DFT results

orthorhombic Bi2Se3 (space group Pnma) by an optimally tuned hybrid (PBE-based, with a spin-orbit correction) => min. direct gap minus E_g (optimally tuned hybrid DFT) 0.04 eV
Al₂SiO₅ (space group C2/c) by an optimally tuned hybrid (PBE-based) => min. direct gap minus E_g (optimally tuned hybrid DFT) 0.00 eV, optimally tuned short-range exact-exchange fraction 35.9 %, ⟨r²⟩ − ⟨r⟩² of the Wannier function used for tuning 0.79 Å²